Formula & Symmetry & Functional & Plasma frequency [eV] & Rms Fermi velocity [×10⁵ m/s] & Resistivity times mean free path [×10⁻¹⁶ Ω m²] & Lowest plasma frequency [eV] & Highest plasma frequency [eV] & Resistivity times mean free path along best axis [×10⁻¹⁶ Ω m²] \\
\hline
Pd13 Si2 & P-1 & r2SCAN & 3.87 & 4.04 & 14.6 & 3.58 & 4.06 & 13.4 \\
Ag6 Mg2 Zn1 & P42/mnm & r2SCAN & 6.30 & 10.5 & 14.0 & 5.99 & 6.88 & 11.6 \\
Ge12 In1 Ni4 Yb7 & P4/m & r2SCAN & 2.38 & 2.11 & 21.4 & 1.66 & 3.38 & 11.7 \\
Ag1 Hf2 Zn1 & P4mm & r2SCAN & 3.67 & 5.63 & 21.6 & 3.30 & 3.85 & 19.2 \\